First-principles data

| crystal | symmetry | functional | result |
|---|---|---|---|
| Ni3Ag7 | C2/m, No. 12 | DFT-PBEsol | volume of the unit cell (20 atoms) 294.4 Å³; volume per atom 14.72 Å³ |
| ZnWO4 | C2/c, No. 15 | r2SCAN+rVV10 | volume of the unit cell (Z = 4) 282.5 Å³ |
| CoPdGeSi | Pm | DFT-PBE | volume of the unit cell 113.5 Å³; number of formula units Z 2 |
| NiPdSi2 | P2_1/m, No. 11 | DFT-PBEsol | volume of the unit cell (Z = 2) 106.3 Å³; volume per atom 13.28 Å³ |
| Mg3Au2Al5 | C2, No. 5 | DFT (r2SCAN) | volume of the unit cell 1466 Å³; number of formula units Z 8; volume per atom 18.33 Å³ |
| In8Al23BiP32 | P-42m | r2SCANh | volume of the unit cell 1405 Å³; number of formula units Z 1 |
| BaRh2In | R-3m, No. 166 | DFT-PBEsol | volume of the unit cell (hexagonal axes) 301.6 Å³; number of atoms in the cell 12; volume per atom 25.13 Å³ |
| Ba2CuIrGe6 | Amm2, No. 38 | hybrid DFT (HSE06) | volume of the unit cell 426.3 Å³; number of formula units Z 2 |
| SrGe4 | I4/mmm, No. 139 | MACE-MPA-0 (machine-learned potential) | volume of the unit cell (Z = 2) 233.4 Å³ |
| HgGe2Si20P6H6 | R-3, No. 148 | DFT (r2SCAN) | volume of the unit cell (hexagonal axes, 105 atoms) 2325 Å³ |
| VP3O9 | Cc, No. 9 | PBE+U | volume of the unit cell (Z = 4) 683.3 Å³; volume per atom 13.14 Å³ |
| SrNiTeO6 | P6322 | r2SCAN+U | volume of the unit cell 237.4 Å³; number of formula units Z 2 |